First-principles data

compound  symmetry  method  result
V4SbTe8  F-43m  r2SCAN+rVV10  unit cell volume 1455 Å³; number of atoms in the cell 52
Ca2As  I4/mmm, No. 139  r2SCAN+D4  unit cell volume (Z = 4) 324.3 Å³
V2O5 (vanadium pentoxide)  C2/m, No. 12  r2SCAN+rVV10  unit cell volume (28 atoms) 348.9 Å³
Sc4SiGeO10  I-4m2, No. 119  DFT (r2SCAN)  unit cell volume 411.7 Å³; number of formula units Z 2
LaPd2Ga2  I4/mmm  DFT (r2SCAN)  unit cell volume 197.1 Å³; number of atoms in the cell 10; volume per atom 19.71 Å³
cubic tantalum carbide  -  DFT-PBE  unit cell volume 89.83 Å³; number of formula units Z 4
Hg2MgZn3SSe5  Cm, No. 8  DFT (r2SCAN)  unit cell volume 597.0 Å³; number of formula units Z 2
Sr2NbHfO6  P4/mmm  DFT-PBE  unit cell volume 137.9 Å³; number of formula units Z 1; volume per atom 13.79 Å³
green phase Er211  -  DFT (r2SCAN)  unit cell volume (36 atoms) 479.2 Å³
TbScGe  I4/mmm, No. 139  DFT (r2SCAN)  unit cell volume 279.6 Å³; number of atoms in the cell 12
Sc5SbP4  Immm, No. 71  DFT (r2SCAN)  unit cell volume 401.9 Å³; number of formula units Z 2
SiP (silicon phosphide)  Fm-3m, No. 225  DFT-PBEsol  unit cell volume (Z = 4) 119.7 Å³; volume per atom 14.96 Å³
HfCoAs  Pnma, No. 62  r2SCAN+rVV10  unit cell volume (Z = 4) 173.5 Å³; volume per atom 14.46 Å³
Ti2MoWGe4Si4  C222  vdW-DF3-opt2  unit cell volume (24 atoms) 350.0 Å³
BaAg3Ge  I4mm  PET-OMAD-S (machine-learned potential)  unit cell volume 230.1 Å³; number of atoms in the cell 10
AlBAs2  C2/m, No. 12  rev-vdW-DF2  unit cell volume 565.5 Å³; number of formula units Z 8
Au2HgSnSe4  I-42m, No. 121  DFT-PBEsol  unit cell volume 435.8 Å³; number of atoms in the cell 16; volume per atom 27.24 Å³
Pd8AuAl2  C2/m, No. 12  DFT (r2SCAN)  unit cell volume 327.4 Å³; number of formula units Z 2
MgZn3O4  Cm, No. 8  hybrid DFT (HSE06)  unit cell volume 190.4 Å³; number of formula units Z 2
BaMgSTe  R3m, No. 160  SevenNet-l3i5+D3(BJ) (machine-learned potential)  unit cell volume (hexagonal axes, 12 atoms) 337.8 Å³
Pr3Cu4Ge4  Immm  DFT (r2SCAN)  unit cell volume 418.9 Å³; number of atoms in the cell 22; volume per atom 19.04 Å³
Mg2ZrAu  C2/m  DFT (r2SCAN)  unit cell volume 330.9 Å³; number of formula units Z 4; volume per atom 20.68 Å³
V3O4F2  Pc, No. 7  r2SCAN+U  unit cell volume 190.3 Å³; number of atoms in the cell 18
FePd5  Cmmm, No. 65  PET-OMat-S (machine-learned potential)  unit cell volume (Z = 2) 178.5 Å³
B2 RhIn  -  OFR2  unit cell volume 32.51 Å³; number of formula units Z 1
zinc blende gallium antimonide  F-43m, No. 216  AFQMC  unit cell volume (Z = 4) 224.9 Å³; volume per atom 28.11 Å³
PdHg  Imma, No. 74  DFT (r2SCAN)  unit cell volume (24 atoms) 421.2 Å³
fcc lithium  -  DFT-PBEsol  unit cell volume (4 atoms) 79.95 Å³; volume per atom 19.99 Å³
Ba6SnO8  Fm-3m, No. 225  rigid-ion Morse (force field)  unit cell volume 1254 Å³; number of atoms in the cell 60
Cu2CdSnO4  C2/m, No. 12  PBE+D3(BJ)  unit cell volume 231.3 Å³; number of formula units Z 2
rock salt thallium bromide  -  vdW-DF3-opt1  unit cell volume (Z = 4) 283.1 Å³
NbPtCo2  Amm2, No. 38  DFT-PBEsol  unit cell volume 207.3 Å³; number of atoms in the cell 16; volume per atom 12.96 Å³